Within r²SCAN+rVV10, KIrTe2 (R-3m) is found to have a lowest formation energy of an A_B + B_A antisite defect pair of 3.49 eV.